Calculated properties

compound  symmetry  theory  result
TiO2  No. 154  r²SCAN  conventional cell volume (Z = 3) 178.0 Å³
Nb8Te3S  I4mm  HSE06+D3(BJ)  unit cell volume 454.6 Å³; number of atoms in the cell 24; volume per atom 18.94 Å³
Ta2NbRu3  P4/mmm  PET-OMat-S (machine-learned potential)  unit cell volume (Z = 1) 97.02 Å³
LiHf3Se6  P-3m1  r2SCAN+rVV10  unit-cell volume (Z = 1) 228.5 Å³; volume per atom 22.85 Å³
MgCuAl4O8  No. 216  SevenNet-0 (machine-learned potential)  cell volume (56 atoms) 545.7 Å³
NbVC  No. 122  HSE12s  cell volume (Z = 8) 297.2 Å³
AlGa3Sb2As2  No. 160  MACE-MPA-0 (machine-learned potential)  volume of the unit cell (hexagonal axes) 637.3 Å³; number of atoms in the cell 24
Sr3RhSn3  No. 44  r²SCAN  unit-cell volume (Z = 2) 447.9 Å³
La2Cd3Pb3  No. 47  GGA-PBE  cell volume V (Z = 1) 228.4 Å³
InGa3P4  No. 38  GGA-PBEsol  conventional cell volume 361.1 Å³; number of formula units Z 2; volume per atom 22.57 Å³
VMoPd4  No. 123  GGA-PBEsol  cell volume 85.60 Å³; number of formula units Z 1
Ti3VRh4  I4/mmm  GGA-PBEsol  volume of the unit cell 228.0 Å³; number of formula units Z 2